First-principles data

r²SCAN+rVV10 gives C8H6CrO4 in P-1 a single-crystal elastic constant C11 of 20.1 GPa, a single-crystal elastic constant C12 of 7.2 GPa, a single-crystal elastic constant C13 of 6.7 GPa, a single-crystal elastic constant C22 of 17.4 GPa, a single-crystal elastic constant C23 of 6.3 GPa and a single-crystal elastic constant C33 of 22.4 GPa. r2SCAN gives Sc4TaRu5 intermetallic in P4/mmm a single-crystal elastic constant C11 of 332 GPa, a single-crystal elastic constant C12 of 102 GPa, a single-crystal elastic constant C13 of 98.3 GPa, a single-crystal elastic constant C33 of 296 GPa, a single-crystal elastic constant C44 of 59.5 GPa and a single-crystal elastic constant C66 of 63.0 GPa. r²SCAN+U+rVV10 gives monoclinic chromium(III) iodide a single-crystal elastic constant C44 of 5.9 GPa, a single-crystal elastic constant C55 of 6.1 GPa, a single-crystal elastic constant C66 of 18.0 GPa, a single-crystal elastic constant C15 of 0.1 GPa, a single-crystal elastic constant C25 of -1.1 GPa and a single-crystal elastic constant C35 of -0.4 GPa. r2SCAN gives Au3In intermetallic in I4/mmm a single-crystal elastic constant C11 of 146 GPa, a single-crystal elastic constant C12 of 123 GPa, a single-crystal elastic constant C13 of 119 GPa, a single-crystal elastic constant C33 of 143 GPa, a single-crystal elastic constant C44 of 22.4 GPa and a single-crystal elastic constant C66 of 24.9 GPa.